According to PBEsol+DMFT, V3CuN (Pm-3m) has an electronic specific heat coefficient Cel/T of 20.400 mJ/(mol K²).

According to PBEsol+DMFT, Hf3V2CN4 (P3m1) has an electronic specific heat coefficient Cel/T of 22.90 mJ/(mol K²).

According to PBEsol+DMFT, the (110) surface of Heusler TiCo2Al (Fm-3m) (4.1 Å film) has an electronic specific heat coefficient Cel/T of 10.696 mJ/(mol K²).

According to PBEsol+DMFT, PdCuSbO (P4/nmm) has an electronic specific heat coefficient Cel/T of 5.936 mJ/(mol K²).

According to PBEsol+DMFT, Pd2As3N (P21) has an electronic specific heat coefficient Cel/T of 3.156 mJ/(mol K²).

According to PBEsol+DMFT, PtCo3Rh2Al6 (Amm2) has an electronic specific heat coefficient Cel/T of 35.02 mJ/(mol K²).

At the PBEsol+DMFT level, MgCu2-type YNi2 shows an electronic specific heat coefficient Cel/T of 3.087 mJ/(mol K²).

According to PBEsol+DMFT, the (10-10) Sc6FeSe2 surface (P-62m) (12.7 Å thick film) has an electronic specific heat coefficient Cel/T of 20.637 mJ/(mol K²).

According to PBEsol+DMFT, Zr3Pd4P4 (I-42m) has an electronic specific heat coefficient Cel/T of 3.88 mJ/(mol K²).

At the PBEsol+DMFT level, HfRh4In2Si (P4/mmm) ((001) in-plane biaxial strain of -2%) shows an electronic specific heat coefficient Cel/T of 8.976 mJ/(mol K²).

According to PBEsol+DMFT, Pt2CoAl3 (P4/mmm) has an electronic specific heat coefficient Cel/T of 8.682 mJ/(mol K²).

At the PBEsol+DMFT level, Mn6O (P-31m) (uniaxial strain ∥ [11-20]: -2.25%) shows an electronic specific heat coefficient Cel/T of 36.806 mJ/(mol K²).